DFT results

## CoIn4 (Im-3m)
GGA-PBEsol results
total spin moment per formula unit: 0.00 μB

## hexagonal Sn6Fe6Lu (P6/mmm)
r²SCAN results
total spin moment per formula unit: 0.00 μB

## hexagonal BeNiLa2I (P-6m2)
r2SCAN+rVV10 results
total spin moment per formula unit: 0.1 μB

## cubic CoF4 (I-43m)
r²SCAN results
total spin moment per formula unit: 5.0 μB

## hexagonal W7MnS16 (P-6m2)
HSE06+D3 results
total spin moment per formula unit: 1.11 μB

## Pb4Te2SeS (R-3m)
r2SCAN+rVV10 results
total spin moment per formula unit: 0.00 μB

## cubic Ga12RhY4 (Im-3m)
r²SCAN results
total spin moment per formula unit: 0.00 μB

## rhombohedral TlCuF4 (R-3m)
LDA (VWN) results
total spin moment per formula unit: 0.00 μB

## monoclinic MnZnY2O6 (P2_1/c)
r2SCAN+U results
total spin moment per formula unit: 3.0 μB

## rhombohedral TaS (R-3m)
r²SCAN results
total spin moment per formula unit: 0.00 μB

## MoO3 (P63/m)
r2SCAN+rVV10 results
total spin moment per formula unit: 0.00 μB

## orthorhombic PtNiCoFe (Pmmm)
HSE12s results
total spin moment per formula unit: 6.94 μB

## tetragonal Mo2Ba3O7 (I4/mmm)
PBE0 results
total spin moment per formula unit: 0.00 μB

## hexagonal Cs2S2O6 (P6_3mc)
r²SCAN results
total spin moment per formula unit: 0.00 μB

## hexagonal MnGe (P6/mmm)
r²SCAN results
total spin moment per formula unit: 2.20 μB

## LaMnO3 (R-3c)
GGA-PBE results
total spin moment per formula unit: 4.0 μB